r2SCAN run on Al₆Ni₃Co₂Ru (space group Pmm2), Ga-for-Ni substitution (next to 8 Al, 5 Ni and 1 Ru), sublattice concentration 1/6 finished: substitution energy = 1.65 eV
MS-B86bl run on Cd₃SSe₂ (space group P31m), As-for-Se substitution (site 2 of 2), sublattice concentration 1/12 (remark: doubtful: it includes the strain energy of another functional's geometry) finished: substitution energy = 2.15 eV
HSE06 run on ZnTi₂N MAX phase, W-for-Ti substitution, sublattice concentration 1/16 finished: substitution energy = 2.21 eV
PET-OMat-S (machine-learned potential) run on Al₁₁PdLa (space group C2/m), Ni-for-Pd substitution, sublattice concentration 1/4 finished: substitution energy = 0.61 eV